Calculated properties

Q: What does PET-OMAD-S+D3(BJ) (machine-learned potential) give for In7N2PAs4 in Imm2 (at 3 GPa)?
A: The volume is 22.1 Å³/atom.

Task: estimate the PBEsol result for trigonal VWSi2C4 in P3m1.
Answer: lowest ω_opt(Γ) (< 0 if imaginary) 84.90 1/cm

Q: What does LDA give for cubic ordered RuAl0.75Ga0.25 in Im-3m?
A: The computed band gap is 0.00 eV.

Q: What does r2SCAN with HSE06 band edges give for interstitial tungsten in gallium monoarsenide (GaAs)?
A: The ε(2+/+) − Ev is 0.36 eV, the Ec − ε(2+/+) is 0.99 eV, the ε(+/0) − Ev is 0.85 eV and the Ec − ε(+/0) is 0.50 eV.

Task: estimate the r2SCAN+rVV10 result for trigonal BaGaAs (barium gallium arsenide) in P3m1.
Answer: centroid of the occupied As 4s PDOS (E_VBM = 0) -10.81 eV, number of electrons in occupied 4p states per As atom 4.0 and centroid of the occupied As 4p PDOS (E_VBM = 0) -2.86 eV

Q: What does rev-vdW-DF2 give for a sheet of Hf2NbTe2 in I4/mmm (1 layer) (remark: doubtful)?
A: The cleavage energy Ecl is 0.47 J/m^2.

Q: What does HSE06 + SOC give for the InP–InAlAs (In fraction 0.5) heterointerface (substrate: InP(001))?
A: The Ec(In0.5Al0.5As) - Ec(InP) is 0.221 eV, the Ev(InP) - Ev(In0.5Al0.5As) is -0.176 eV, the computed bandgap of InP is 1.384 eV and the computed bandgap of In0.5Al0.5As is 1.429 eV.

Q: What does HSE06 give for a configurationally random alloy of AgAl(Te0.104S0.896)2 in I-42d?
A: The computed band gap is 2.55 eV.

Task: estimate the r²SCAN result for orthorhombic Ca-Ir-Sn compound Ca2Ir2Sn in Immm.
Answer: shortest Ir–Ir bond length 2.48 angstrom, Ir–Sn nearest-neighbor distance 2.69 angstrom and Ca–Ir nearest-neighbor distance 3.07 angstrom

Task: estimate the r2SCAN+rVV10 result for rhombohedral HfTe (hafnium telluride) in R-3m.
Answer: volume 28.1 Å³/atom

Q: What does r²SCAN give for LiBaZr2F11 in I4/m?
A: The bulk modulus is 65 GPa.

Q: What does r²SCAN give for monoclinic CuInZrSe3 (copper indium zirconium selenide) in P2_1/m?
A: The volume is 24.5 Å³/atom.

Task: estimate the r2SCAN+rVV10 result for tetragonal Sc2BaSb2O in P4/mmm.
Answer: absorption cross section per unit volume of a small sphere in water from 400 to 700 nm 11 μm²/μm³ and absorption cross section per unit volume of a small sphere in water from 700 to 1350 nm 6.0 μm²/μm³

Task: estimate the r²SCAN result for monoclinic Fe-Ni-Pt compound Fe3Ni2Pt4 in C2/m.
Answer: ρλ along the worst axis 17.0 ×10⁻¹⁶ Ω m² and charge-current spin polarization Pj 67 %

Q: What does MACE-MPA-0 (machine-learned potential) give for BaSb in P63/mmc?
A: The volume is 42.8 Å³/atom.

Task: estimate the r²SCAN result for the (102) surface of Gd5In3O in I4/mcm (ending in Gd over In).
Answer: change in distance of the outermost Gd atoms from the slab midplane on relaxation -0.28 angstrom

Q: What does DD-RSH-CAM with spin-orbit coupling give for gamma-dicalcium germanate?
A: The computed DD-RSH-CAM minimum direct gap minus fundamental gap is 0.07 eV.

Q: What does r2SCAN+U give for tetragonal MnScWO6 (manganese scandium tungsten oxide) in P4_2nm (remark: has imaginary modes; without LO-TO splitting)?
A: The top zone-centre optical mode is 855 1/cm.

Task: estimate the r²SCAN result for interstitial sodium in amorphous lanthanum-oxygen (40 at.% La and 60 at.% O) (mean over sites, Fermi level at the valence band's top, against bcc Na) (remark: the same calculation in HSE06 failed its lab check; a learned potential made the glass).
Answer: formation energy of the defect with charge +1 -2.44 eV and formation energy of the defect with charge 0 0.81 eV

Q: What does r2SCAN+rVV10 give for the (001) surface of Ta2Ni7Te in I4mm (no spin)?
A: The surface energy γ is 0.27 J/m^2.

Task: estimate the r²SCAN result for Fe-57 Moessbauer spectrometry of orthorhombic Sc-Fe-Al compound ScFe2Al10 in Cmcm.
Answer: isomer shift at Fe nuclei relative to bcc Fe 0.22 mm/s, Fe Mössbauer ΔEQ -0.14 mm/s, Vzz(Fe) -0.83 ×10²¹ V/m² and electric field gradient asymmetry η at the iron nucleus 0.57

Task: estimate the r²SCAN result for Ni3AuSb8 in R-3.
Answer: second-order elastic constant C11 157 GPa, second-order elastic constant C12 55.2 GPa, second-order elastic constant C13 66.3 GPa, second-order elastic constant C33 148 GPa, second-order elastic constant C44 61.4 GPa and second-order elastic constant C14 15.1 GPa

Task: estimate the diffusion Monte Carlo on cohesion (with LDA's fixed nodes, against r2SCAN) result for rhombohedral Cs3CI2 in R-3c.
Answer: ΔE_coh (DMC − DFT) 0.14 eV/atom

Task: estimate the PBEsol result for TaP in Cmcm (remark: doubtful).
Answer: lowest ω_opt(Γ) (< 0 if imaginary) 85.16 1/cm

Task: estimate the r2SCAN+D4, with independent particles result for TaW6 in R-3m.
Answer: film extinction coefficient at 365 nm 2.86 and n (film, λ = 365 nm) 3.20

Task: estimate the r2SCAN+rVV10 result for monoclinic In2Ag2SeS3 in C2.
Answer: second-order elastic constant C46 -2.6 GPa

Task: estimate the r2SCAN+rVV10 result for orthorhombic KH2SI in Pmma.
Answer: Vzz(I) -1.82 ×10²¹ V/m², electric field gradient asymmetry η at the iodine nucleus 0.41, I quadrupolar coupling constant CQ (absolute value) 30.3 MHz and highest ν_NQR(I) 8.81 MHz

Q: What does r²SCAN give for the TiH2/AlN(000-1) interface?
A: The areal energy density of the interface is 1.84 J/m^2.

Q: What does r²SCAN give for tetragonal La-Zn-Al compound La2ZnAl7 in P-4m2?
A: The ε2^inter(3 eV) is 19 and the ε2^inter(5 eV) is 7.1.

Task: estimate the r2SCAN+rVV10 result for tetragonal plutonium ditelluride (PuTe2) in P4/nmm.
Answer: ΔEf -1.24 eV/atom

Task: estimate the RPBE result for a (100) slab of rocksalt thorium(IV) carbide in Fm-3m.
Answer: RPBE ΔE_ads(*N) -0.91 eV

Q: What does r2SCAN+rVV10 give for trigonal ordered MgTe0.8S0.2 in P3m1?
A: The spontaneous polarisation is 45.1 μC/cm², the ferroelectric switching barrier (upper bound) is 110 meV/atom, the upper bound on the polar well depth is 69.6 meV/atom, the upper bound on the ideal switching field is 47.5 MV/cm and the energy of the nonpolar reference structure relative to the polar phase is 69.6 meV/atom.